[PET-OMat-S+D3(BJ) (machine-learned potential)] Mg₄SeTe₃ in I-42m, No. 121: volume of the conventional unit cell (16 atoms) = 496.9 Å³
[r²SCAN] Ti₂SeS in P-3m1, No. 164: volume of the conventional unit cell (16 atoms) = 255.5 Å³, volume per atom = 15.97 Å³
[HSE] Ga2AlBP4 in R3m: volume of the conventional unit cell (hexagonal axes, 24 atoms) = 436.7 Å³
[SevenNet-l3i5 (machine-learned potential)] TiSiC2 in R3m: volume of the conventional unit cell (hexagonal axes, Z = 3) = 143.6 Å³, volume per atom = 11.97 Å³
[r²SCAN] Rb₁₆K₇CrRh₈Cl₄₈ in P1, No. 1: volume of the conventional unit cell (Z = 1) = 2564 Å³
[r²SCAN+SOC] W₃Te in Pm-3n, No. 223: volume of the conventional unit cell (Z = 2) = 135.3 Å³
[LDA] Cd₂Hg₂ZnS₅ in Cm, No. 8: volume of the conventional unit cell = 464.5 Å³, number of formula units Z = 2
[r²SCAN] Ag₃PuBr₂F₆ in C2/m, No. 12: volume of the conventional unit cell (24 atoms) = 474.5 Å³